First-principles data

simple cubic Sb by r2SCAN+rVV10 => 450 nm reflectance 94 %, 550 nm reflectance 94 %, 633 nm reflectance 93 %, 650 nm reflectance 93 %
InSnSb [P63mc, #186] by r2SCAN+rVV10 => imaginary part of the interband dielectric function at 0.5 eV 46, imaginary part of the interband dielectric function at 0.75 eV 27, imaginary part of the interband dielectric function at 1 eV 54, imaginary part of the interband dielectric function at 1.25 eV 74, imaginary part of the interband dielectric function at 1.5 eV 64, imaginary part of the interband dielectric function at 2 eV 28
Au2Cu4Sn5Bi [P3m1, #156], neutral vacant copper site (Va_Cu) (next to 3 Bi, 2 Cu and 3 Sn), 36-atom cell by DFT-PBEsol => average DOS within approximately ±0.4 eV of the Fermi level 0.359 states/eV per atom
Zr3Co2Ir [Cmmm, #65] by r2SCAN + SOC => magnetic anisotropy energy density 1.46 MJ/m³, magnetocrystalline anisotropy (MCA) 0.47 meV per magnetic atom, magnetic anisotropy field HK 12 T, κ (magnetic hardness) 4.30, theoretical maximum energy product 20 kJ/m³, total spin magnetisation (μ₀M_spin) 0.32 T
pyrochlore Nd2Zr2O7 by hybrid DFT (HSE06) (remark: 4f levels left out) => calculated direct gap Eg^dir 5.17 eV
GeVSe3 [P-1, #2] by r2SCAN + SOC => magnetic anisotropy energy density 0.067 MJ/m³, magnetocrystalline anisotropy (MCA) 0.047 meV per magnetic atom
HfWV2C4 [C2/m, #12] by DFT-PBEsol => average DOS within approximately ±0.2 eV of the Fermi level 0.426 states/eV per atom, G_Hill 200.2 GPa, VRH-averaged elastic modulus E 493.4 GPa, polycrystalline Poisson's ratio ν (Hill average) 0.232, vL (polycrystal) 7.330 km s⁻¹, vt (polycrystal) 4.328 km s⁻¹
Sc5CoCu4 [P4/mmm, #123] by DFT (r2SCAN) => main component Vzz of the EFG tensor at Co 0.33 ×10²¹ V/m², asymmetry parameter η of the Co EFG tensor 0.00, Co quadrupolar coupling constant CQ (absolute value) 3.38 MHz, highest NQR transition frequency for Co 0.724 MHz
LaRh2P [Cmcm] by DFT (r2SCAN) => Re εr at 633 nm wavelength 1.9, imaginary part of the dielectric function at 633 nm 17
NaIn2I3 [Immm, #71] by r2SCAN+rVV10 => energy spacing of the two uppermost valence bands 0.69 eV
FrNiTiOF5 [Imma, #74] by r2SCAN+U => main component Vzz of the EFG tensor at Fr 3.65 ×10²¹ V/m², asymmetry parameter η of the Fr EFG tensor 0.10, main component Vzz of the EFG tensor at Ni -3.30 ×10²¹ V/m², asymmetry parameter η of the Ni EFG tensor 0.08, Ni quadrupolar coupling constant CQ (absolute value) 12.9 MHz, highest NQR transition frequency for Ni 6.48 MHz
CdZn4O5 [P3m1] by DFT (r2SCAN) => magnetization M 0.0 μB per atom
Sr4ZnCd [Cmmm, #65] by DFT (r2SCAN) => volume per atom 39 Å3/atom
Zr6Bi2Te [Amm2] by DFT (r2SCAN) (remark: metallic, and in good metals electrons carry most of the heat) => bulk-to-shear modulus ratio 2.66, vl 4.36 km s⁻¹, transverse speed of sound 2.18 km s⁻¹, average sound velocity 2.44 km s⁻¹, Debye temperature θD 254 K, minimum lattice thermal conductivity 0.59 W m-1 K-1
RbSrAsS4 [P21/m] by r2SCAN+rVV10 => main component Vzz of the EFG tensor at Rb 2.49 ×10²¹ V/m², asymmetry parameter η of the Rb EFG tensor 0.93, Rb quadrupolar coupling constant CQ (absolute value) 8.05 MHz, highest NQR transition frequency for Rb 4.56 MHz, main component Vzz of the EFG tensor at Sr -3.35 ×10²¹ V/m², asymmetry parameter η of the Sr EFG tensor 0.79
SrMg2O3 [Immm, #71] by DFT (r2SCAN) => rms vibrational amplitude of strontium along a single axis at T = 0 K 0.040 Å, rms vibrational amplitude of magnesium along a single axis at T = 0 K 0.047 Å, rms vibrational amplitude of oxygen along a single axis at T = 0 K 0.056 Å